DFT results

Task: estimate the a learned potential, harmonic, on a structure that the potential relaxed and DFT didn't result for ordered InAs$_{0.5}$P$_{0.5}$ in P$\bar{4}$m2, #115 (element: In).
Answer: ratio of the lowest phonon gap's upper edge to its lower (1 if there is no gap) by a learned potential 1.17, zero-point energy by a learned potential 33.7 meV per atom, vibrational entropy at 298 K by a learned potential 68.8 J/(mol K), mean frequency of In's vibrations by a learned potential 125 cm⁻¹ and root-mean-square displacement of In along one axis at 298 K by a learned potential 0.122 Å

Q: What does a learned potential, harmonic, on a structure that the potential relaxed and DFT didn't give for ordered Hf$_{1.5}$Zr$_{0.5}$C in R$\bar{3}$m, #166 (element: Hf)?
A: The ratio of the lowest phonon gap's upper edge to its lower (1 if there is no gap) by a learned potential is 2.18, the zero-point energy by a learned potential is 54.0 meV per atom, the vibrational entropy at 298 K by a learned potential is 77.1 J/(mol K), the mean frequency of Hf's vibrations by a learned potential is 137 cm⁻¹ and the root-mean-square displacement of Hf along one axis at 298 K by a learned potential is 0.059 Å.

Task: estimate the PET-MAD, harmonic, on a structure that the potential relaxed and DFT didn't result for Al2 Ge3 N4 in P2$_1$, #4.
Answer: ratio of the lowest phonon gap's upper edge to its lower (1 if there is no gap) by a learned potential 1.04, zero-point energy by a learned potential 80.4 meV per atom and vibrational entropy at 298 K by a learned potential 144.0 J/(mol K)

Q: What does PET-OMat, harmonic, on a structure that the potential relaxed and DFT didn't give for the bismuth chromium sulfide Bi$_2$CrS$_4$ in P2$_1$/m, #11?
A: The ratio of the lowest phonon gap's upper edge to its lower (1 if there is no gap) by a learned potential is 1, the zero-point energy by a learned potential is 32.5 meV per atom and the vibrational entropy at 298 K by a learned potential is 247.1 J/(mol K).